We ran r²SCAN on Os4Be2Si3 in R-3m and found that its cell volume (hexagonal axes, Z = 3) is 345.6 Å³.